hexagonal LiSrAsO₄ (space group P6₃, No. 173) | r2SCAN | volume of the unit cell (42 atoms) 569.5 Å³ | volume per atom 13.56 Å³
monoclinic Ba₂Cd(BO₃)₂ (space group C2/m, No. 12) | r2SCAN | volume of the unit cell (Z = 2) 300.3 Å³